formula & space group & theory & remark & total spin moment per formula unit [μB] \\
\hline
CrBr2Cl & P1 & DD-r2SCANH & another spin order may be lower & 3.0 \\
Sc$_6$Si (scandium silicide) & P$\bar{1}$ & r2SCAN & the magnetic order is undecided & 0.96 \\
MgFeSn2O6 & R3 & r2SCAN & another spin order may be lower & 4.06 \\
Sr$_2$Hf$_3$O$_8$ (strontium hafnium oxide) & C2/m & r2SCAN & - & 0.00 \\
Sc$_4$SiN$_3$ & P6$_3$/mmc & r2SCAN+rVV10 & - & 0.00 \\
Hf7TaC8 & Fm-3m & r2SCAN & - & 0.00 \\
SiSe$_2$ & P$\bar{4}$m2 & HSE06+D3 & - & 0.00 \\
intermetallic Zr$_6$IrZn$_3$ & P2$_1$/m & r2SCAN & - & 0.00 \\
LaInH (lanthanum indium hydride) & P4/mmm & r2SCAN & - & 0.5 \\
TlF$_3$ (thallium fluoride) & R$\bar{3}$c & r2SCAN & - & 0.00 \\
intermetallic Hf$_3$Zr$_2$NiSn$_3$ & P6$_3$/mcm & PBE & - & 0.00 \\
ZnNi9O10 & P-1 & HSE06 & - & 2.0 \\
intermetallic YPdAg & Cmcm & r2SCAN & - & 0.00 \\
LaGaWO$_6$ (lanthanum gallium tungsten oxide) & Pna2$_1$ & r2SCAN & - & 0.00 \\
intermetallic PtPdNi$_4$ & F$\bar{4}$3m & mBEEF & doubtful: the cell isn't fully relaxed & 3.24 \\
Au$_4$TlPbSb$_2$ (gold thallium lead antimonide) & Pm & PBEsol & - & 0.00 \\
Sr2FeO4 & I4/mmm & r2SCAN+U & the magnetic order is undecided & 4.00 \\
alpha-CoI$_2$ & P$\bar{3}$m1 & revPBE & it relaxed far from the starting structure; in its own antiferromagnetic order & 0.00 \\
Zr$_3$AlO (zirconium aluminum oxide) & Cmcm & r2SCAN & - & 0.00 \\
intermetallic Fe$_4$Co$_3$Pd & Cmmm & PBE & another spin order may be lower & 17.07 \\
Sc$_5$Ti$_4$N$_7$ (scandium titanium nitride) & Cm & r2SCAN & - & 0.00 \\
CuIn$_3$Se$_5$ (copper indium selenide) & P1 & r2SCAN+rVV10 & - & 0.00 \\
Rh(BF$_4$)F$_2$ & P2$_1$/m & r2SCAN & - & 0.00 \\
intermetallic Fe$_3$Pt$_2$Ni & P3m1 & r2SCAN & another spin order may be lower & 10.51 \\